At the HSE06 hybrid DFT level, orthorhombic Be$_2$Cd$_3$Se$_4$Te [Imm2, No. 44] shows a cell volume of 497.7 Å³, a number of formula units Z of 2 and a volume per atom of 24.88 Å³. At the DFT (PBEsol) level, trigonal GeSi$_3$O$_8$ [P321, No. 150] shows a unit cell volume of 391.8 Å³ and a number of formula units Z of 2. According to r2SCAN meta-GGA, monoclinic NaMoO$_2$(PO$_4$) [P2$_1$/c, No. 14] has a volume of the conventional unit cell (Z = 8) of 920.2 Å³. According to vdW-DF-cx, monoclinic SrSn$_2$As$_2$ [C2/m, No. 12] has a unit cell volume of 274.3 Å³ and a number of atoms in the cell of 10. According to BEEF-vdW, LiAgF2 [R-3m] has a unit cell volume (hexagonal axes) of 155.8 Å³ and a number of atoms in the cell of 12. According to r2SCAN meta-GGA, rhombohedral Ti$_5$C$_3$O$_2$ [R$\bar{3}$m, No. 166] has a unit cell volume (hexagonal axes) of 303.3 Å³, a number of atoms in the cell of 30 and a volume per atom of 10.11 Å³. According to PET-MAD-S 1.6 (machine-learned potential), trigonal Sb$_2$GaN$_3$ [P3m1, No. 156] has a volume of the unit cell (12 atoms) of 217.6 Å³. According to r2SCAN meta-GGA, LaBiGeO5 [Cc] has a cell volume V of 504.0 Å³ and a number of formula units Z of 4. At the PBE+D3(BJ) level, defect chalcopyrite CdGa$_2$Te$_4$ shows a cell volume V (14 atoms) of 450.3 Å³. At the r2SCAN meta-GGA level, Sc3Tl2 [Immm] shows a volume of the conventional unit cell of 468.0 Å³, a number of formula units Z of 4 and a volume per atom of 23.40 Å³. At the PET-OMat-S (machine-learned potential) level, tetragonal LaCuAl$_3$ [I4mm, No. 107] shows a cell volume (10 atoms) of 197.5 Å³ and a volume per atom of 19.75 Å³. According to r2SCAN meta-GGA, tetragonal NpOs$_2$Si$_2$ [I4/mmm, No. 139] has a volume of the conventional unit cell of 169.1 Å³ and a number of formula units Z of 2. At the PET-OMat-S (machine-learned potential) level, orthorhombic ordered Zn$_{0.5}$Cd$_{0.5}$B$_2$H$_8$ [Cmm2, No. 35] shows a unit cell volume of 402.1 Å³ and a number of atoms in the cell of 44. At the HSE06+D3 level, orthorhombic SrYScTe$_4$ [Pnma, No. 62] shows a unit cell volume of 860.2 Å³ and a number of atoms in the cell of 28. According to DFT (PBEsol), CuZn [R-3m] has a volume of the conventional unit cell (hexagonal axes) of 74.13 Å³ and a number of atoms in the cell of 6. According to rigid-ion Morse (force field), theta-Al$_2$O$_3$ has a cell volume V (Z = 4) of 178.7 Å³.